Computed values

Crystal & Space group & Theory & Remark & Result \\
\hline
BaSr2Li4 & Immm & HISS & doubtful: it relaxed to a cell whose proportions differ from the given one's by over 8% & unit cell volume 564.4 Å³; number of atoms in the cell 14; volume per atom 40.31 Å³ \\
PtGa & #194 & DFT-PBEsol & - & unit cell volume (Z = 2) 66.68 Å³ \\
In$_2$GeS$_4$ & #12 & DFT (r2SCAN) & - & unit cell volume (14 atoms) 313.7 Å³ \\
Sc$_3$PtZn$_3$Si$_2$ & #189 & DFT (r2SCAN) & - & unit cell volume (Z = 1) 151.2 Å³ \\
HfNiP & Pnma & DFT (r2SCAN) & - & unit cell volume 164.4 Å³; number of atoms in the cell 12 \\
LuS$_2$ & #14 & DFT (r2SCAN) & - & unit cell volume (Z = 4) 229.2 Å³ \\
Lu$_2$IrCo & #123 & revTPSS & doubtful: the cell may not be fully relaxed & unit cell volume 64.68 Å³; number of atoms in the cell 4; volume per atom 16.17 Å³ \\
Ru$_2$PtNi & #99 & DFT (r2SCAN) & - & unit cell volume (Z = 1) 53.09 Å³; volume per atom 13.27 Å³ \\
LaWF$_6$ & #225 & r2SCAN+SOC & - & unit cell volume 672.9 Å³; number of formula units Z 4 \\
rhombohedral LaAlO$_3$ & - & hybrid DFT (HSE06) & - & unit cell volume (hexagonal axes) 324.9 Å³; number of atoms in the cell 30; volume per atom 10.83 Å³ \\
CaBeSi2N4 & I-4 & DFT-PBEsol & - & unit cell volume (Z = 2) 164.1 Å³ \\
SnPt2S2Se4 & C2 & r2SCAN+D3(BJ) & - & unit cell volume (Z = 2) 412.4 Å³ \\
Ir₂TaSc & Pm & SevenNet-l3i5 (machine-learned potential) & - & unit cell volume 65.87 Å³; number of formula units Z 1 \\
Ba$_2$ZrTiO$_6$ & #123 & PET-OMat-S (machine-learned potential) & - & unit cell volume 141.9 Å³; number of atoms in the cell 10 \\
CuInI$_4$ & #166 & PBE+D3(BJ) & - & unit cell volume (hexagonal axes, 36 atoms) 1136 Å³ \\
Si & - & DFT (r2SCAN) & - & unit cell volume (8 atoms) 161.0 Å³ \\
antiperovskite La$_3$InC & - & DFT-PBEsol & - & unit cell volume (Z = 1) 139.8 Å³; volume per atom 27.95 Å³ \\
Ca$_{10}$(AsO$_4$)$_6$(CO$_3$) & #1 & DFT (r2SCAN) & - & unit cell volume (Z = 1) 582.6 Å³; volume per atom 13.24 Å³ \\
tetragonal BaWO$_4$ & - & DFT (r2SCAN) & - & unit cell volume (24 atoms) 403.9 Å³; volume per atom 16.83 Å³ \\
MnBe$_3$ & #194 & DFT (r2SCAN) & - & unit cell volume 71.92 Å³; number of atoms in the cell 8; volume per atom 8.990 Å³ \\
NbC & #187 & MACE-MPA-0 (machine-learned potential) & - & unit cell volume (2 atoms) 23.51 Å³; volume per atom 11.76 Å³ \\
BiTeS$_4$ & #1 & r2SCAN+rVV10 & - & unit cell volume 1303 Å³; number of atoms in the cell 48 \\
InSn2Sb3 & I4/mmm & r2SCAN+rVV10 & - & unit cell volume (12 atoms) 338.4 Å³ \\
SrMnPb$_2$ & #129 & PET-OMat-S (machine-learned potential) & - & unit cell volume 249.0 Å³; number of formula units Z 2; volume per atom 31.12 Å³ \\
Ga$_3$Al$_3$P$_4$N$_2$ & #156 & DFT-PBEsol & - & unit cell volume 201.8 Å³; number of atoms in the cell 12 \\
CeTe2I2 & C2/m & r2SCAN+rVV10 & - & unit cell volume 804.0 Å³; number of formula units Z 4; volume per atom 40.20 Å³ \\
Li$_2$Sc$_2$Te$_3$Se & #160 & DFT-PBEsol & - & unit cell volume (hexagonal axes, 24 atoms) 725.8 Å³ \\
Zr4SnC2P & P-6m2 & DFT (r2SCAN) & - & unit cell volume (Z = 1) 135.9 Å³ \\
La$_6$IrSn$_2$ & #189 & DFT-PBEsol & - & unit cell volume (9 atoms) 268.6 Å³ \\
Pb$_2$F$_3$ & #59 & r2SCAN+rVV10 & - & unit cell volume (Z = 16) 1484 Å³ \\
Al$_2$TeS$_2$ & #9 & DFT-PBEsol & - & unit cell volume (20 atoms) 478.3 Å³ \\
Zr$_2$VFe$_3$ & #194 & DFT-PBEsol & - & unit cell volume 168.8 Å³; number of atoms in the cell 12 \\